According to r2SCAN, Ca6NiAg2 [P21/c] has an atomic volume of 30.9 A^3/atom.
At the PBEsol level, SiSn [Fm-3m] shows an atomic volume of 21.7 A^3/atom.
At the LDA level, BiInCs2I6 [Fm-3m] shows an atomic volume of 44.9 A^3/atom.
At the PBEsol level, TlK2Br3 [Immm] shows an atomic volume of 35.1 A^3/atom.